formula  symmetry  system  method  remark  result  measured
SrAgVO4  P21/m, monoclinic  neutral vanadium antisite on the Sr site, calculated in a cell of 28 atoms  DSH  doubtful: the moment doesn't fit the electron count, so bands are partly filled on this k-mesh  computed largest Eg near the Fermi energy 2.473 eV; computed E_LUMO − E_HOMO 0.000 eV; total spin moment ms of the cell 2 μB; max. atomic spin moment ms 1.525 μB  -
Be(NO3)2·4H2O  I-42d, tetragonal  -  r2SCAN+rVV10  -  E_above_hull 0.0 meV per atom; cohesive energy of the solid 3.91 eV/atom; ρ_calc 1.70 g/cc  density 1.59 g/cm³ (single crystal, measured density)
Al2S3  Cc, monoclinic  -  r2SCAN  -  E_above_hull 0.0 meV per atom; cohesive energy of the solid 4.45 eV/atom; ρ_calc 2.28 g/cc  Al2S3 (P61): cohesive energy 4.59 eV per atom (heats of formation); Al2S3 (hexagonal, P63mc): density 2.37 g/cm³
Sr3Pt8Ga  R3m, rhombohedral  -  r2SCAN  -  number of electrons in occupied 5d states per Pt atom 9.1; centre of gravity of the occupied Pt 5d states with respect to the Fermi energy -3.15 eV; number of electrons in occupied 4s states per Ga atom 1.6; centre of gravity of the occupied Ga 4s states with respect to the Fermi energy -5.54 eV; number of electrons in occupied 4p states per Ga atom 1.9; centre of gravity of the occupied Ga 4p states with respect to the Fermi energy -3.69 eV  -
CoSn3F3  R3m, rhombohedral  -  r2SCAN+rVV10  -  computed direct band gap 1.09 eV  -
Dy2CuAu  Fm-3m, cubic  [110], [001] shear strain component = +3%  r2SCAN  -  net magnetic moment μ 2.42 μB/atom  -
La2PdS3  C2/c, monoclinic  -  r2SCAN+rVV10 shifted to the HSE06 gap  -  computed blueshift of the absorption onset from the bandgap 0.11 eV; threshold energy for direct absorption of 10 per micrometer 2.79 eV; coefficient of direct absorption for 589 nm light 4.9 per μm; ideal solar cell efficiency for a 0.5 μm thick absorber with direct absorption only 24.6 %  -
Cs3TeO4H  P-43m  -  PBEsol  -  lowest optical phonon frequency at Γ (imaginary shown as negative) 35.72 cm⁻¹; Δn (ne − no) 0.000  -
RbBa(CO3)2  C2/c, monoclinic  -  r2SCAN  -  magnetisation μ0M 0.067 T; spin polarization P at the Fermi energy -100 %  -
Ba(BF4)2  C2/m, monoclinic  -  r2SCAN  -  r.m.s. amplitude of vibration of barium parallel to the a axis at 298 K 0.115 Å; square root of the b-axis mean-square displacement of Ba at 298 K 0.107 Å; rms displacement of Ba along c at 298 K 0.125 Å; r.m.s. amplitude of vibration of boron parallel to the a axis at 298 K 0.116 Å; square root of the b-axis mean-square displacement of B at 298 K 0.112 Å; rms displacement of B along c at 298 K 0.125 Å  -
TiMo8  I4/mmm, tetragonal  -  PBEsol  -  incompressibility 259 GPa  -
LuFeC2  Amm2, orthorhombic  -  r2SCAN  -  volume-normalized absorption cross section of a small nanosphere in water (400–700 nm) 14 μm²/μm³; volume-normalized absorption cross section of a small nanosphere in water (700–1350 nm) 7.0 μm²/μm³  -
Li2TlAsI6  R-3, rhombohedral  ε_[0001] = +2%, uniaxial  HSE06  -  computed energy band gap 2.71 eV  -
AuOCl  R-3, rhombohedral  temp. 600 K  r2SCAN  -  κL 1.7 W/(m·K); kL (no isotope scattering) 1.7 W/(m·K); lattice contribution to the thermal conductivity with 100 nm grains 1.2 W/(m·K); lattice thermal diffusivity αL 0.85 mm²/s; isochoric heat capacity per unit volume 2.02 MJ/(m³ K); mode-heat-capacity-weighted average anharmonic linewidth as a percentage of frequency 2.7  -
K8TiP4  Fd-3m  -  r2SCAN+rVV10  -  me* 2.30 m0  -
Ag4Co2F9  C2/c, monoclinic  -  r2SCAN+U  -  average volume of silver atoms by Bader partitioning 18.7 Å³; average volume of cobalt atoms by Bader partitioning 9.0 Å³; average volume of fluorine atoms by Bader partitioning 13.2 Å³  -
Pd7Se2  P21/c, monoclinic  -  PBEsol  -  SC gap 0.028 meV; London penetration length 99 nm; superconducting coherence length 1400 nm; Sommerfeld constant γ including the electron-phonon factor (1 + λ) 14 mJ/(K² mol of formula units); sum of the spin-up and spin-down DOS at the Fermi energy 0.47 per eV per atom; Drude plasma energy 2.4 eV  -
BaSrS2O8  P-3m1  -  SevenNet-0 (machine-learned potential)  -  incompressibility 47 GPa  -
Ca5VO6  C2/m, monoclinic  -  r2SCAN+U  -  average self-force constant of Ca 163 N/m; average self-force constant of V 148 N/m; average self-force constant of O 133 N/m  -
cubic perovskite SrFeO3  Pm-3m  Ge substituting for Fe, 25% Ge  r2SCAN  -  density of states within about 0.4 eV of the Fermi energy 0.111 states/eV per atom; total spin moment ms of the cell 12 μB; max. atomic spin moment ms 3.360 μB  -
ZnAl2Se4  R3m  -  rev-vdW-DF2  -  E_form -0.75 eV/atom  -
Hf2ON2  I4/mmm, tetragonal  Fe-on-Hf substitution  r2SCAN with HSE06 band edges  -  zero-phonon transition energy for electron capture by the q = 0 defect 1.73 eV; Franck–Condon relaxation energy on electron trapping by the 0 charge state 0.78 eV; mean phonon energy Eph for capture of an electron by the 0 charge state 76 meV; S (Huang–Rhys, lower bound) for e⁻ capture at q = 0 10.4; luminescence peak if a centre of charge 0 captures an electron radiatively 0.94 eV  -
Pb8Cd(BO3)6  R-3, rhombohedral  -  r2SCAN shifted to the HSE06 gap  -  RI at 589 nm (polarization ⊥ c) 2.08; refractive index along the c axis at 589 nm 1.99  -
Sr2MnO2Cl2  I4/mmm, tetragonal  ε_[001] = +0.8%, uniaxial  PBEsol  -  average volume per atom 17.7 Å³/atom  -